DFT results

* tetragonal Ba4AuZn (P4/mmm): DFT (PBEsol) unit cell volume (6 atoms) 236.9 Å³
* Zr3Ni3Sb4 (I-43d): hybrid DFT (HSE06) volume of the conventional unit cell (40 atoms) 740.4 Å³